{"compound": "SrCa2SnH2", "space_group": "Cmcm", "method": "r2SCAN shifted to the HSE06 gap", "refractive index at long wavelengths": 3.36, "electronic permittivity": 11.3, "refractive index at 589 nm": 3.75, "birefringence at long wavelengths": 0.153, "birefringence at 589 nm": 0.116, "onset of direct absorption at 1 per μm [eV]": 1.19}
{"compound": "Gd2Si2O7 (gadolinium pyrosilicate)", "space_group": "P21/c", "method": "hybrid DFT (HSE06)", "theoretical least direct gap [eV]": 6.44}
{"compound": "Ba8Rh3F", "space_group": "R-3m", "method": "r2SCAN+rVV10", "electrons outside the atoms per formula unit": 0.13}
{"compound": "Pb3Bi2Se6", "space_group": "R-3m", "method": "LAK", "hole mass (harmonic mean over directions) [m_e]": 0.323}
{"compound": "Na3Mn2US6", "space_group": "C2/m", "method": "hybrid DFT (HSE06)", "theoretical least direct gap [eV]": 2.26}
{"compound": "4H-silicon carbide", "space_group": "P63mc", "method": "DFT (r2SCAN)", "electron effective mass [electron masses]": 0.35, "observed": "electron mass 0.36 m_e (4H, 300 K)"}
{"compound": "Rb3CaPu2S6", "space_group": "C2/m", "method": "r2SCAN+rVV10", "formation energy [eV per atom]": -1.9}
{"compound": "YRhSi", "space_group": "P4/nmm", "method": "DFT (r2SCAN)", "magnetisation [T]": 0.064, "spin polarisation at Fermi level [%]": 25}
{"compound": "a-InZnZrOx (In:Zn:Zr = 55:24:21)", "method": "r2SCAN+rVV10", "remark": "a learned potential made the glass; this method failed its lab check; its conductivities tend to be low", "Allen-Feldman thermal conductivity (600 K) [W/(m K)]": 0.944}
{"compound": "Mg6Zn2Al", "space_group": "Immm", "method": "DFT (r2SCAN)", "absorption of a small sphere in water (400 to 700 nm) [μm²/μm³]": 6.2, "absorption of a small sphere in water (700 to 1350 nm) [μm²/μm³]": 1.7}
{"compound": "Cs2GeTe3", "space_group": "C2/m", "method": "r2SCAN+rVV10", "theoretical band gap [eV]": 0.9}
{"compound": "K3Fe2Cl9", "space_group": "P-3m1", "method": "r2SCAN+U+rVV10", "volume [Å³ per atom]": 24}
{"compound": "AgCd2TeO6", "space_group": "P1", "method": "DFT (r2SCAN)", "energy above hull [meV/atom]": 49, "cohesive energy [eV/atom]": 3.43, "density [g/cm³]": 7.07, "formation energy with spin-orbit coupling [eV/atom]": -0.994}
{"compound": "MgPt2Zn6", "space_group": "C2/m", "method": "DFT (r2SCAN)", "states at the Fermi level per eV per atom of its element (Pt 5d)": 0.13, "states at the Fermi level per eV per atom of its element (Zn 3d)": 0.005}
{"compound": "C11H12N2O3S", "space_group": "P-1", "method": "r2SCAN+rVV10", "theoretical band gap [eV]": 2.8}
{"compound": "ScCu2Ga3", "space_group": "Immm", "method": "DFT (r2SCAN)", "states at the Fermi level per eV per atom of its element (Sc 3d)": 0.73, "states at the Fermi level per eV per atom of its element (Cu 3d)": 0.085, "states at the Fermi level per eV per atom of its element (Ga 4s)": 0.036, "states at the Fermi level per eV per atom of its element (Ga 4p)": 0.25}
{"compound": "monoclinic zinc diphosphide", "system": "P monovacancy (V_P), on the 4e position, fractional coordinates 0.38, 0.57, 0.72", "method": "DD-RSH-CAM", "remark": "further charges may be stable", "emission width at 300 K (electron capture at charge +1) [eV]": 0.22}
{"compound": "Cd5HgS4Se2", "space_group": "C2", "method": "BEEF-vdW", "electron effective mass [electron masses]": 0.16}
{"compound": "delafossite copper scandium oxide", "space_group": "R-3m", "system": "Co dopant on a Sc site (Co_Sc)", "method": "r2SCAN with HSE06 band edges", "zero phonon line (hole capture at charge -2) [eV]": 3.28, "relaxation energy (hole capture at charge -2) [eV]": 0.45, "mean phonon energy (hole capture at charge -2) [meV]": 57, "lower bound on the Huang Rhys factor (hole capture at charge -2)": 8.0, "classical barrier to nonradiative capture (hole capture at charge -2) [eV]": 4.38, "emission peak if radiative (hole capture at charge -2) [eV]": 2.82}
{"compound": "chalcopyrite silver aluminum selenide", "system": "Zr dopant on an Al site (Zr_Al), 1 of 10 replaced", "method": "DFT (r2SCAN)", "substitution energy [eV]": 0.2}
{"compound": "Cs2LiP", "space_group": "Cmcm", "method": "r2SCAN+rVV10", "energy above hull [meV/atom]": 0.0, "cohesive energy [eV/atom]": 2.20, "density [g/cm³]": 3.67}
{"compound": "Sc4RuIr2Sn", "space_group": "R-3m", "system": "193Ir nuclear gamma resonance (NGR) spectrum", "method": "DFT (r2SCAN)", "isomer shift against Ir metal (Ir) [mm/s]": 1.23}
{"compound": "InAlAs2 channel with an amorphous Hf0.6Si0.4O1.45N0.36 dielectric", "method": "dielectric-dependent PBE0", "remark": "a learned potential made the glass; this method failed its lab check", "theoretical insulator gap [eV]": 5.734}
{"compound": "CoNi3(10-10) slab", "space_group": "R-3m", "system": "thickness t = 4.2 Å", "method": "DFT (r2SCAN)", "mean distance to the nearest neighbour [Å]": 2.372, "distance between the film's outermost nuclei [Å]": 3.290, "shortest distance between two atoms [Å]": 2.333}